Calculated properties

orthorhombic CuHg₂InS₄ (#31), positive charge carriers (holes) / HSE06 + SOC / maximum power factor per unit relaxation time (PF/τ) at room temperature: 9.4 ×10¹⁰ W/(m K² s) / maximum power factor per unit relaxation time (PF/τ) at 600 K: 26 ×10¹⁰ W/(m K² s) / maximum power factor per unit relaxation time (PF/τ) at 900 K: 40 ×10¹⁰ W/(m K² s)